Calculated properties

According to PBEsol+DMFT, CsCl-type rhodium aluminide (RhAl) has a Sommerfeld coefficient γ of 1.178 mJ/(mol K²).